r²SCAN, harmonic gives Ti<sub>5</sub>C<sub>4</sub>O in R-3m a highest r2SCAN phonon frequency of 730 cm^-1, a lowest phonon frequency at cell-doubling wave vectors from r2SCAN (negative values denote imaginary modes) of 64 cm^-1 and a r2SCAN upper-to-lower edge frequency ratio of the lowest phonon band gap (1 if no gap) of 1.138. r²SCAN, harmonic gives SrMg<sub>4</sub>Ge<sub>2</sub> in P4<sub>2</sub>/mnm a highest r2SCAN phonon frequency of 294 cm^-1, a lowest phonon frequency at cell-doubling wave vectors from r2SCAN (negative values denote imaginary modes) of 54 cm^-1, an ω<sub>upper</sub>/ω<sub>lower</sub> of the lowest phonon gap (r2SCAN, 1 if none) of 1, an RMS displacement of Ge along one axis at 0 K (r2SCAN) of 0.0459 angstrom, a mean vibration frequency of germanium atoms with the r²SCAN meta-GGA of 126 cm^-1 and a mean force constant of Ge (r2SCAN) of 78 N/m.